Q: What does r2SCAN meta-GGA give for Hf₁₀NiSnSb₄ (space group I422)?
A: The formation energy is -0.52 eV/atom.

Task: estimate the r2SCAN+U result for Ca2CuF6 (space group P42/mnm).
Answer: quadrupole coupling size (Cu) 163 MHz and highest NQR line (Cu) 82.1 MHz

Q: What does DFT (PBEsol) give for Mg₃Cd₅S₅Te₃ (space group P3m1)?
A: The bulk modulus is 49 GPa.

Q: What does RPBE give for a (010) slab of K₂MnAs₂ (space group Ibam) (remark: on (010), next to As, K and Mn, at a higher saddle than the lowest, with the bond at 1.95 Å)?
A: The transition-state energy for splitting N2 in RPBE is 3.491 eV.

Task: estimate the r2SCAN meta-GGA result for ScZrAsP (space group P4/mmm).
Answer: wavelength (dip in reflectance) 620 nm and reflectance (dip in reflectance) 34 %

Task: estimate the r2SCAN+rVV10 result for a neutral Pb vacancy in NaPb2BiS4 (space group P2/m).
Answer: change of the net moment by a vacancy 0.00 μB

Q: What does r2SCAN meta-GGA give for Sc₄S₃ (space group Cmmm)?
A: The lattice constant a is 7.231 Å, the lattice constant b is 10.19 Å and the lattice constant c is 3.638 Å.

Q: What does r2SCAN meta-GGA give for Nb3O5 (space group Cc)?
A: The distance to the next valence band of its spin is 0.00 eV.

Task: estimate the HSE06 hybrid DFT result for BaSrZn₂O₂Te₂ (space group P3m1).
Answer: calculated least direct gap 2.96 eV, calculated band gap with spin-orbit coupling 2.68 eV and calculated least direct gap with spin-orbit coupling 2.68 eV

Task: estimate the r2SCAN+rVV10 result for a (0001) slab of NaSc₂PS₂ (space group R3̄m).
Answer: surface energy 0.83 J/m2

Task: estimate the r2SCAN meta-GGA result for Y₂Ir (space group Pnma).
Answer: shear modulus 17 GPa and Young's modulus 48 GPa

Task: estimate the r2SCAN meta-GGA result for Mg₂TaO₄ (space group Pnnm).
Answer: net magnetic moment 0.00 μB/atom

Task: estimate the r2SCAN+rVV10 result for In₃Te₄ (space group R3̄m).
Answer: mean Bader charge (In) 0.80 e and mean Bader charge (Te) -0.60 e

Q: What does HSE06 hybrid DFT give for the C_{As}–Sn_{In} center in CuAu-I ordered InGaAs₂ (space group P4̄m2) (chemically ordered alloy) (remark: shallow levels aren't counted)?
A: The only stable charge is 0 e.

Q: What does r2SCAN meta-GGA give for Mg2RhAg (space group P4/mmm)?
A: The mean Bader basin volume (Mg) is 5.6 Å³, the mean Bader basin volume (Rh) is 27.4 Å³ and the mean Bader basin volume (Ag) is 26.5 Å³.

Task: estimate the HSE06+BSE result for M'-LuTaO4 (space group P2/c) (+1.5% biaxial strain in the (010) plane) (remark: doubtful).
Answer: binding energy of the lowest direct exciton 1.041 eV and energy of the lowest bright exciton 5.127 eV

Q: What does r2SCAN meta-GGA give for RbGdW₂O₈ (space group C2/c)?
A: The field gradient Vzz (Rb) is 1.71 ×10²¹ V/m², the field gradient's asymmetry (Rb) is 0.49, the quadrupole coupling size (Rb) is 5.53 MHz, the highest NQR line (Rb) is 2.87 MHz, the field gradient Vzz (Gd) is 12.3 ×10²¹ V/m² and the field gradient's asymmetry (Gd) is 0.48.

Q: What does PBE0 give for the C_{O}–Hf_{Ga} center in monoclinic gallium(III) oxide (remark: the host may rearrange around C_O–Hf_Ga(+3); the host may rearrange around C_O–Hf_Ga(+2))?
A: The transition level above valence band (+3/+2) is 2.29 eV.

Task: estimate the r2SCAN with HSE06 band edges result for Oᵢ in perovskite calcium tin oxide (growth conditions most conducive to defect formation).
Answer: formation energy with Fermi level in mid gap 3.17 eV

Q: What does r2SCAN+rVV10 give for NaBr₁₁ (space group P1̄)?
A: The distance to the next valence band is 0.05 eV.

Task: estimate the r2SCAN+U+rVV10 and HSE06 result for Fe(CO3)(O2) (space group P1) (remark: signs depend on the cell's orientation).
Answer: piezoelectric strain coefficient (d21) 3.3 pC/N, piezoelectric strain coefficient (d22) 4.2 pC/N, piezoelectric strain coefficient (d23) -5.6 pC/N, piezoelectric strain coefficient (d24) 9.9 pC/N, piezoelectric strain coefficient (d25) -0.7 pC/N and piezoelectric strain coefficient (d26) -6.5 pC/N

Q: What does HSE06 hybrid DFT give for Tl₃Sr₂USe₆ (space group C2/m)?
A: The calculated band gap is 1.73 eV.

Task: estimate the r2SCAN+rVV10 result for Co3PtN (space group Pm-3m).
Answer: net magnetic moment 1.11 μB/atom

Task: estimate the r2SCAN meta-GGA result for Zr₄NbGa₃ (space group I4/mcm).
Answer: elastic constant (C11) 224 GPa, elastic constant (C12) 84.1 GPa, elastic constant (C13) 78.0 GPa, elastic constant (C33) 183 GPa, elastic constant (C44) 37.5 GPa and elastic constant (C66) 89.3 GPa

Task: estimate the r2SCAN+U result for BiU₃O₄ (space group P4/mmm).
Answer: absorption of a small sphere in water (400 to 700 nm) 13 μm²/μm³ and absorption of a small sphere in water (700 to 1350 nm) 10 μm²/μm³

Task: estimate the rVV10 result for Cu₂SbPS₈ (space group C2) (remark: doubtful).
Answer: mean electron effective mass 0.78 m_e

Task: estimate the r2SCAN+rVV10 result for Pm-3m MgAg(100) on Fm-3m CaS(100) (remark: this method failed a lab check: work of separation).
Answer: work of separation 0.74 J/m²

Task: estimate the HSE06+D3(BJ) result for Y₃H₃I₂ClBr₃ (space group Cm).
Answer: volume 22.4 Å³/atom

Task: estimate the r2SCAN meta-GGA result for MgAg₄ (space group I4/m).
Answer: resistivity times mean free path along worst axis 9.50 ×10⁻¹⁶ Ω m²

Q: What does rVV10 give for a nanosheet of PdTaF₆ (space group C2/m) (thickness 1 layer)?
A: The cleavage energy is 0.31 J/m2.

Q: What does r2SCAN meta-GGA give for a (0001) slab of 4H-germanium (Ge termination above Ge, pattern: 1 of 2 that end so)?
A: The calculated gap at face is 0.00 eV.

Task: estimate the r2SCAN meta-GGA result for ScRhGa (space group Pnma).
Answer: states at the Fermi level per eV per atom of its element (Sc 3d) 0.82, states at the Fermi level per eV per atom of its element (Rh 4d) 0.36, states at the Fermi level per eV per atom of its element (Ga 4s) 0.026 and states at the Fermi level per eV per atom of its element (Ga 4p) 0.62